| Formula | Space group | System | Functional | Remark | Zero-phonon line energy E_ZPL for capture of a hole by the defect with charge 0 [eV] | Relaxation energy E_rel (hole capture, initial charge 0) [eV] | Mean phonon energy E_ph for capture of a hole by the 0 charge state [meV] | Lower bound on the Huang–Rhys factor S for hole capture in charge state 0 | Classical barrier for nonradiative hole capture in charge state 0 [eV] | Luminescence band maximum for radiative capture of a hole by the defect with charge 0 [eV] |
|---|---|---|---|---|---|---|---|---|---|---|
| CaV2O6 (calcium vanadium oxide) | C2/m | F dopant on an O site, on the 4i (0.09, 0, 0.73) site | r2SCAN with HSE06 band edges | further charges may be stable | 2.63 | 0.78 | 89 | 8.8 | 1.10 | 1.85 |